Calculated properties

DFT-PBEsol run on Heusler FeCo2In (Fm-3m) finished: conventional cell volume (16 atoms) = 203.7 Å³, volume per atom = 12.73 Å³